Computed values

compound & space group & functional & result \\
\hline
BaSm$_{2}$Se$_{3}$ & P$\bar{3}$m1 & PET-OMat-S (machine-learned potential) & unit-cell volume (Z = 1) 172.7 Å³; volume per atom 28.78 Å³ \\
Ba2SrFeSn2O9 & P3m1 & GGA-PBEsol & unit cell volume (15 atoms) 196.9 Å³ \\